Q: What does r²SCAN shifted to the HSE06 gap give for BiMnPa2O8 (#82)?
A: The calculated offset of the absorption onset above the band gap is 0.07 eV, the direct-transition absorption onset at α = 10 × 10⁴ cm⁻¹ is 3.91 eV, the linear absorption coefficient (direct transitions, 589 nm) is 1.4 per μm and the ideal solar conversion efficiency of a 0.5 micron thick PV cell without phonon-assisted absorption is 20.0 %.